Simulation summary

With r2SCAN+U, we obtain for Bi₂FePd₃O₈ (bismuth iron palladium oxide) (P1̄) a Cv (T = 50 K) of 56 J/(mol K), a Cv (T = 100 K) of 123 J/(mol K), a Cv (T = 200 K) of 225 J/(mol K), a Cv (T = 298 K) of 279 J/(mol K), a Cv (T = 600 K) of 328 J/(mol K) and a Cv (T = 1000 K) of 342 J/(mol K).
With DFT (r2SCAN), we obtain for Ca₅Ge₃H (I4/mcm) a Cv (T = 50 K) of 65.7 J/(mol K), a Cv (T = 100 K) of 140.4 J/(mol K), a Cv (T = 200 K) of 183.6 J/(mol K), a Cv (T = 298 K) of 198.0 J/(mol K), a Cv (T = 600 K) of 215.1 J/(mol K) and a Cv (T = 1000 K) of 220.5 J/(mol K).
With r2SCAN+U, we obtain for Mg5VO6 (C2/m) a Cv (T = 50 K) of 6 J/(mol K), a Cv (T = 100 K) of 52 J/(mol K), a Cv (T = 200 K) of 164 J/(mol K), a Cv (T = 298 K) of 223 J/(mol K), a Cv (T = 600 K) of 277 J/(mol K) and a Cv (T = 1000 K) of 290 J/(mol K).
With DFT (r2SCAN), we obtain for SrCa₂S₃ (strontium calcium sulfide) (Immm) a Cv (T = 50 K) of 30.6 J/(mol K), a Cv (T = 100 K) of 86.4 J/(mol K), a Cv (T = 200 K) of 128.4 J/(mol K), a Cv (T = 298 K) of 139.2 J/(mol K), a Cv (T = 600 K) of 147.0 J/(mol K) and a Cv (T = 1000 K) of 148.8 J/(mol K).
With DFT (r2SCAN), we obtain for Zr(HPO4)2 (I41cd) a Cv (T = 50 K) of 39 J/(mol K), a Cv (T = 100 K) of 84 J/(mol K), a Cv (T = 200 K) of 151 J/(mol K), a Cv (T = 298 K) of 194 J/(mol K), a Cv (T = 600 K) of 261 J/(mol K) and a Cv (T = 1000 K) of 290 J/(mol K).
Calculations on AgCuFe2O4 (P-6m2) with r2SCAN+U yield a Cv (T = 50 K) of 33.6 J/(mol K), a Cv (T = 100 K) of 72.8 J/(mol K), a Cv (T = 200 K) of 130.4 J/(mol K), a Cv (T = 298 K) of 160.0 J/(mol K), a Cv (T = 600 K) of 188.0 J/(mol K) and a Cv (T = 1000 K) of 195.2 J/(mol K).
Calculations on NiGa2CrO6 (C2/c) with r2SCAN+U yield a Cv (T = 50 K) of 18 J/(mol K), a Cv (T = 100 K) of 64 J/(mol K), a Cv (T = 200 K) of 141 J/(mol K), a Cv (T = 298 K) of 184 J/(mol K), a Cv (T = 600 K) of 229 J/(mol K) and a Cv (T = 1000 K) of 242 J/(mol K).
Calculations on gamma-V₂CoO₆ with r2SCAN+U yield a Cv (T = 50 K) of 18.0 J/(mol K), a Cv (T = 100 K) of 62.1 J/(mol K), a Cv (T = 200 K) of 127.8 J/(mol K), a Cv (T = 298 K) of 162.9 J/(mol K), a Cv (T = 600 K) of 203.4 J/(mol K) and a Cv (T = 1000 K) of 216.0 J/(mol K).
With r2SCAN+rVV10, we obtain for Cs₃Bi₂ intermetallic (C2/c) a Cv (T = 50 K) of 103.5 J/(mol K), a Cv (T = 100 K) of 118.5 J/(mol K), a Cv (T = 200 K) of 123.0 J/(mol K), a Cv (T = 298 K) of 124.0 J/(mol K), a Cv (T = 600 K) of 124.5 J/(mol K) and a Cv (T = 1000 K) of 124.5 J/(mol K).
Calculations on MgNiFe₄O₈ (magnesium nickel iron oxide) (C2/m) with r2SCAN+U yield a Cv (T = 50 K) of 20 J/(mol K), a Cv (T = 100 K) of 85 J/(mol K), a Cv (T = 200 K) of 203 J/(mol K), a Cv (T = 298 K) of 265 J/(mol K), a Cv (T = 600 K) of 323 J/(mol K) and a Cv (T = 1000 K) of 340 J/(mol K).
With DFT (r2SCAN), we obtain for FeSbTe (P2₁/c) a Cv (T = 50 K) of 21.3 J/(mol K), a Cv (T = 100 K) of 48.3 J/(mol K), a Cv (T = 200 K) of 66.0 J/(mol K), a Cv (T = 298 K) of 70.8 J/(mol K), a Cv (T = 600 K) of 73.8 J/(mol K) and a Cv (T = 1000 K) of 74.4 J/(mol K).
With r2SCAN+U, we obtain for Sr₂YMoO₆ (strontium yttrium molybdenum oxide) (P2₁/c) a Cv (T = 50 K) of 40 J/(mol K), a Cv (T = 100 K) of 99 J/(mol K), a Cv (T = 200 K) of 171 J/(mol K), a Cv (T = 298 K) of 204 J/(mol K), a Cv (T = 600 K) of 236 J/(mol K) and a Cv (T = 1000 K) of 244 J/(mol K).
With DFT (r2SCAN), we obtain for Ag₆PdF₁₂ (silver palladium fluoride) (R3̄) a Cv (T = 50 K) of 154 J/(mol K), a Cv (T = 100 K) of 283 J/(mol K), a Cv (T = 200 K) of 393 J/(mol K), a Cv (T = 298 K) of 431 J/(mol K), a Cv (T = 600 K) of 462 J/(mol K) and a Cv (T = 1000 K) of 469 J/(mol K).
With DFT (r2SCAN), we obtain for ScCoSi (Pnma) a Cv (T = 50 K) of 7.5 J/(mol K), a Cv (T = 100 K) of 30.9 J/(mol K), a Cv (T = 200 K) of 56.7 J/(mol K), a Cv (T = 298 K) of 65.7 J/(mol K), a Cv (T = 600 K) of 72.3 J/(mol K) and a Cv (T = 1000 K) of 73.8 J/(mol K).
With DFT (r2SCAN), we obtain for CsTlO₂ (cesium thallium oxide) (R3̄m) a Cv (T = 50 K) of 32.0 J/(mol K), a Cv (T = 100 K) of 57.2 J/(mol K), a Cv (T = 200 K) of 82.0 J/(mol K), a Cv (T = 298 K) of 90.8 J/(mol K), a Cv (T = 600 K) of 97.2 J/(mol K) and a Cv (T = 1000 K) of 98.8 J/(mol K).
Calculations on SnCaB₂S₆ (R3̄) with DFT (r2SCAN) yield a Cv (T = 50 K) of 54 J/(mol K), a Cv (T = 100 K) of 114 J/(mol K), a Cv (T = 200 K) of 174 J/(mol K), a Cv (T = 298 K) of 202 J/(mol K), a Cv (T = 600 K) of 233 J/(mol K) and a Cv (T = 1000 K) of 243 J/(mol K).